* W2LuLiO8 [P2/c]: r2SCAN meta-GGA cv at 298 K 0.326 kJ/(kg K)
* MgVC2O6 [R-3]: r2SCAN+U cv at 298 K 0.765 kJ/(kg K)
* CdKAs [P4/nmm]: r2SCAN+rVV10 cv at 298 K 0.321 kJ/(kg K)
* M'-TaLuO4: r2SCAN meta-GGA cv at 298 K 0.270 kJ/(kg K)
* rutile-type VF2: r2SCAN+U cv at 298 K 0.702 kJ/(kg K)
* ZnDyCsSe3 [Cmcm]: r2SCAN+rVV10 cv at 298 K 0.242 kJ/(kg K)
* Ca4LuO(BO3)3 [Cm]: r2SCAN meta-GGA cv at 298 K 0.583 kJ/(kg K)
* CuSmS2 [P2_1/c]: r2SCAN meta-GGA cv at 298 K 0.334 kJ/(kg K)